ZrSeS (P3m1); HSE06 hybrid DFT; calculated E_g (monolayer) 1.47 eV